Simulation summary

Q: What does r²SCAN+rVV10 give for C8H6Cl2HgN4 in P2/c, monoclinic?
A: The shear modulus is 6.6 GPa, the Young's modulus is 17.8 GPa, the Poisson ratio is 0.35, the density is 2.93 g/cm³, the hydrostatic bulk modulus is 19.0 GPa and the universal anisotropy index is 6.2.

Task: estimate the r²SCAN+rVV10 result for Cd5Se4S in I-4, tetragonal.
Answer: shear modulus 15 GPa and Young's modulus 41 GPa

Task: estimate the DFT-r2SCAN result for PmSe in Fm-3m, cubic.
Answer: shear modulus 34 GPa and Young's modulus 89 GPa

Q: What does DFT-r2SCAN give for RuPt2Al4 in R-3m, rhombohedral?
A: The shear modulus is 94.6 GPa, the Young's modulus is 242 GPa, the Poisson ratio is 0.28, the density is 9.43 g/cm³, the hydrostatic bulk modulus is 180 GPa and the universal anisotropy index is 0.02.